Computed values

A randomly mixed alloy of Ca0.5Y0.5VO3 (space group Pnma, No. 62) was studied in r2SCAN+U, where its volume equals 11.0 Å³/atom.